Computed values

With evGW0, we obtain for Ruddlesden-Popper Ba2SnO4 (I4/mmm) a calculated band gap E$_{g}$ of 5.02 eV.

With GGA-PBEsol, we obtain for Lu2NO (R-3m) a calculated band gap E$_{g}$ of 0.00 eV.

With HSE, we obtain for Cu₂Se₄Tl₂U (C2/m) a calculated band gap E$_{g}$ of 1.70 eV.

Calculations on Cd$_{4}$BeTe$_{5}$ (cadmium beryllium telluride) (I$\bar{4}$) with an optimally tuned hybrid with spin-orbit coupling yield a calculated band gap E$_{g}$ of 2.03 eV.